CoNi5 in Cmmm, no. 65, lattice fixed to that of CoCu5 by PET-OMat-S (machine-learned potential) → softest optical mode frequency at q = 0 (negative if unstable) 155.1 cm⁻¹
Cu2HgGeSe2S2 in C2, no. 5 by DFT-r2SCAN → bulk modulus B0 69 GPa